MoPt3 (space group P63/mmc, #194)
functional: HISS
volume of the conventional unit cell (8 atoms): 119.2 Å³

LaRhSb (space group I41md, #109)
functional: r2SCAN+rVV10
cell volume: 298.2 Å³
number of formula units Z: 4

rhombohedral perovskite CsGeI3
functional: PBEsol
conventional cell volume (hexagonal axes): 607.6 Å³
number of atoms in the cell: 15
volume per atom: 40.51 Å³

ordered Mg0.25Cd0.75Se0.5Te0.5 (space group Cmm2, #35)
functional: r2SCAN
unit cell volume (16 atoms): 502.3 Å³

Ruddlesden–Popper Sr3V2O7
functional: PBEsol
remark: doubtful
unit cell volume: 291.0 Å³
number of atoms in the cell: 24
volume per atom: 12.13 Å³

Ni2MnSe3 (space group P21/m, #11)
functional: r2SCAN+rVV10
volume of the conventional unit cell (Z = 2): 226.4 Å³

PdP2O6 (space group Pmna, #53)
functional: MACE-MPA-0 (machine-learned potential)
volume of the conventional unit cell (Z = 2): 276.2 Å³
volume per atom: 15.34 Å³

Fe2NiB (space group Pnma, #62)
functional: PBE
cell volume V: 155.0 Å³
number of formula units Z: 4
volume per atom: 9.690 Å³